formula & space group & system & method & result \\
\hline
orthorhombic LiV$_2$Mo$_4$N$_8$ & Pbam & double counting: following, bands: r2scan, kelvin: 600 & r2SCAN+DMFT at 600 K & smaller of the magnetic-ion shares of the valence and conduction band edge states in DMFT, taken as 0 when no gap exists or a wide band sets it 0.00 % \\
MnFe6Ge6 & P6/mmm & - & r2SCAN+DMFT at 600 K with a fixed double counting & smaller of the magnetic-ion shares of the valence and conduction band edge states in DMFT, taken as 0 when no gap exists or a wide band sets it 0.00 %; mean persistent Mn moment (DMFT) 3.61 Bohr magnetons \\
monoclinic La$_4$Ni$_5$Ru & C2/m & double counting: fixed, bands: r2scan, kelvin: 600 & r2SCAN+DMFT at 600 K with a fixed double counting & smaller of the magnetic-ion shares of the valence and conduction band edge states in DMFT, taken as 0 when no gap exists or a wide band sets it 0.00 % \\
orthorhombic Ti$_3$ZnO & Cmcm & - & r2SCAN+DMFT at 600 K with a fixed double counting & smaller of the magnetic-ion shares of the valence and conduction band edge states in DMFT, taken as 0 when no gap exists or a wide band sets it 0.00 % \\
monoclinic Sr$_2$CuNiN$_2$ & P2$_1$/m & double counting: following, bands: pbesol, kelvin: 600 & PBEsol+DMFT at 600 K & smaller of the magnetic-ion shares of the valence and conduction band edge states in DMFT, taken as 0 when no gap exists or a wide band sets it 0.00 % \\
Lu5ZrMnCo9Si2 & P3m1 & double counting: fixed, bands: pbesol, kelvin: 600 & PBEsol+DMFT at 600 K with a fixed double counting & smaller of the magnetic-ion shares of the valence and conduction band edge states in DMFT, taken as 0 when no gap exists or a wide band sets it 0.00 % \\
cubic NaFePd$_6$ & Fm$\bar{3}$m & double counting: fixed, bands: r2scan, kelvin: 600 & r2SCAN+DMFT at 600 K with a fixed double counting & smaller of the magnetic-ion shares of the valence and conduction band edge states in DMFT, taken as 0 when no gap exists or a wide band sets it 0.00 %; mean persistent Fe moment (DMFT) 3.01 Bohr magnetons \\
hexagonal BaCo$_2$Al$_9$ & P6/mmm & - & r2SCAN+DMFT at 600 K with a fixed double counting & smaller of the magnetic-ion shares of the valence and conduction band edge states in DMFT, taken as 0 when no gap exists or a wide band sets it 0.00 % \\
cubic ZrW$_3$N$_4$ & Pm$\bar{3}$m & - & PBEsol+DMFT at 600 K & smaller of the magnetic-ion shares of the valence and conduction band edge states in DMFT, taken as 0 when no gap exists or a wide band sets it 0.00 % \\
Z-phase CrTaN & - & - & PBEsol+DMFT at 600 K & smaller of the magnetic-ion shares of the valence and conduction band edge states in DMFT, taken as 0 when no gap exists or a wide band sets it 0.00 % \\
monoclinic MnAg$_2$Au$_2$ & C2/m & double counting: following, bands: r2scan, kelvin: 600 & r2SCAN+DMFT at 600 K & smaller of the magnetic-ion shares of the valence and conduction band edge states in DMFT, taken as 0 when no gap exists or a wide band sets it 0.00 % \\
trigonal VTe$_2$ & P$\bar{3}$m1 & - & PBEsol+DMFT at 600 K with a fixed double counting & smaller of the magnetic-ion shares of the valence and conduction band edge states in DMFT, taken as 0 when no gap exists or a wide band sets it 0.00 % \\
monoclinic Hf$_4$CoPd$_{11}$ & C2/m & double counting: fixed, bands: pbesol, kelvin: 600 & PBEsol+DMFT at 600 K with a fixed double counting & smaller of the magnetic-ion shares of the valence and conduction band edge states in DMFT, taken as 0 when no gap exists or a wide band sets it 0.00 % \\
rhombohedral CrAl$_3$C$_3$ & R3m & j: 0.35, double counting: fixed, bands: r2scan, kelvin: 600 & r2SCAN+DMFT at 600 K with J = 0.35 eV and a fixed double counting & smaller of the magnetic-ion shares of the valence and conduction band edge states in DMFT, taken as 0 when no gap exists or a wide band sets it 0.00 % \\
orthorhombic MnFe$_4$Si$_3$ & Amm2 & - & PBEsol+DMFT at 600 K with a fixed double counting & smaller of the magnetic-ion shares of the valence and conduction band edge states in DMFT, taken as 0 when no gap exists or a wide band sets it 0.00 %; mean persistent Mn moment (DMFT) 2.30 Bohr magnetons \\
orthorhombic CrWO$_4$ & Cmmm & - & PBEsol+DMFT at 600 K & smaller of the magnetic-ion shares of the valence and conduction band edge states in DMFT, taken as 0 when no gap exists or a wide band sets it 0.00 % \\
orthorhombic VMn$_2$PdP$_2$ & Pmc2$_1$ & - & PBEsol+DMFT at 600 K with a fixed double counting & smaller of the magnetic-ion shares of the valence and conduction band edge states in DMFT, taken as 0 when no gap exists or a wide band sets it 0.00 % \\
ScCo2Ge & Fm-3m & double counting: fixed, bands: pbesol, kelvin: 600 & PBEsol+DMFT at 600 K with a fixed double counting & smaller of the magnetic-ion shares of the valence and conduction band edge states in DMFT, taken as 0 when no gap exists or a wide band sets it 0.00 % \\
trigonal Co$_2$Pt & P$\bar{3}$m1 & double counting: fixed, kelvin: 600 & PBEsol+DMFT at 600 K with a fixed double counting & smaller of the magnetic-ion shares of the valence and conduction band edge states in DMFT, taken as 0 when no gap exists or a wide band sets it 0.00 % \\
shcherbinaite (V$_2$O$_5$) & - & - & PBEsol+DMFT at 600 K & smaller of the magnetic-ion shares of the valence and conduction band edge states in DMFT, taken as 0 when no gap exists or a wide band sets it 0.00 % \\
tetragonal Pd$_3$Ge & I4/mcm & - & r2SCAN+DMFT at 600 K with a fixed double counting & smaller of the magnetic-ion shares of the valence and conduction band edge states in DMFT, taken as 0 when no gap exists or a wide band sets it 0.00 % \\
NbMn2B4 & Immm & - & PBEsol+DMFT at 600 K with a fixed double counting & smaller of the magnetic-ion shares of the valence and conduction band edge states in DMFT, taken as 0 when no gap exists or a wide band sets it 0.00 % \\
orthorhombic HfWN$_2$ & Pnma & - & PBEsol+DMFT at 600 K & smaller of the magnetic-ion shares of the valence and conduction band edge states in DMFT, taken as 0 when no gap exists or a wide band sets it 0.00 % \\
Cu2NiSiO5 & C2/m & double counting: following, kelvin: 600 & r2SCAN+DMFT at 600 K & smaller of the magnetic-ion shares of the valence and conduction band edge states in DMFT, taken as 0 when no gap exists or a wide band sets it 45 % \\
tetragonal Mg$_2$Co$_5$GeB$_2$ & P4/mbm & - & r2SCAN+DMFT at 600 K with a fixed double counting & smaller of the magnetic-ion shares of the valence and conduction band edge states in DMFT, taken as 0 when no gap exists or a wide band sets it 0.00 % \\
Fe8Co & I4/mmm & - & PBEsol+DMFT at 600 K with a fixed double counting & smaller of the magnetic-ion shares of the valence and conduction band edge states in DMFT, taken as 0 when no gap exists or a wide band sets it 0.00 %; mean persistent Fe moment (DMFT) 1.93 Bohr magnetons \\
Mg2V3S5 & P-6m2 & - & PBEsol+DMFT at 600 K & smaller of the magnetic-ion shares of the valence and conduction band edge states in DMFT, taken as 0 when no gap exists or a wide band sets it 87 % \\
orthorhombic TiMoN$_2$ & Pmmn & - & r2SCAN+DMFT at 600 K & smaller of the magnetic-ion shares of the valence and conduction band edge states in DMFT, taken as 0 when no gap exists or a wide band sets it 0.00 % \\
monoclinic Y$_4$MoFe$_7$Si$_8$ & C2 & double counting: fixed, bands: pbesol, kelvin: 600 & PBEsol+DMFT at 600 K with a fixed double counting & smaller of the magnetic-ion shares of the valence and conduction band edge states in DMFT, taken as 0 when no gap exists or a wide band sets it 0.00 % \\
cubic Fe$_2$TiAl & Fm$\bar{3}$m & - & PBEsol+DMFT at 600 K with a fixed double counting & smaller of the magnetic-ion shares of the valence and conduction band edge states in DMFT, taken as 0 when no gap exists or a wide band sets it 0.00 %; mean persistent Fe moment (DMFT) 0.46 Bohr magnetons \\
tetragonal LaCoAs$_2$ & P4/nmm & - & r2SCAN+DMFT at 600 K with a fixed double counting & smaller of the magnetic-ion shares of the valence and conduction band edge states in DMFT, taken as 0 when no gap exists or a wide band sets it 0.00 % \\
tetragonal GdTi$_4$Fe$_5$ & P4/mmm & double counting: fixed, bands: r2scan, kelvin: 600 & r2SCAN+DMFT at 600 K with a fixed double counting & smaller of the magnetic-ion shares of the valence and conduction band edge states in DMFT, taken as 0 when no gap exists or a wide band sets it 0.00 % \\